Calculated properties

The Mg–S complex (Mg_In–S_P) in InP was studied in HSE06 (remark: shallow levels aren't counted), where its most favorable charge state for all EF from VBM to CBM equals 0 e.
Within HSE06, the Al–P complex (Al_Si–P_C) in 4H-SiC (remark: shallow levels aren't counted) is found to have a most favorable charge state for all EF from VBM to CBM of 0 e.
Ga on In's site next to W on In's site in bixbyite In2O3 [Ia-3] was studied in HSE06 (remark: shallow levels aren't counted), where its most favorable charge state for all EF from VBM to CBM equals 3 e.
Within HSE06, the Si–Si complex (Si_Ge–Si_Ge) in Ge (remark: shallow levels aren't counted) is found to have a most favorable charge state for all EF from VBM to CBM of 0 e.
The Te–H complex (Te_Si–Hᵢ) in Si was studied in HSE06 (remark: shallow levels aren't counted), where its most favorable charge state for all EF from VBM to CBM equals 1 e.